Simulation summary

| crystal | symmetry | case | method | median mean free path (MFP) of heat-conducting phonons [nm] | thermal-conductivity-weighted median phonon group velocity [km s⁻¹] | median τ of heat-carrying phonons [ps] |
|---|---|---|---|---|---|---|
| Cs2AlP3O10 | P21/c | at 600 K | r²SCAN | 1.3 | 1.5 | 1.5 |